{"compound": "YNi4Zn", "space_group": "Cmmm", "system": "(010) surface plane", "method": "RPBE", "hydrogen adsorption energy calculated with the RPBE functional [eV]": -0.45, "nitrogen adsorption energy calculated with the RPBE functional [eV]": -0.29, "hydrogen adsorption energy minus nitrogen adsorption energy calculated with the RPBE functional [eV]": -0.16}
{"compound": "Ti3ZnN", "space_group": "Cmcm", "method": "RPBE", "remark": "−0.92 eV on another face", "hydrogen adsorption energy calculated with the RPBE functional [eV]": -0.576}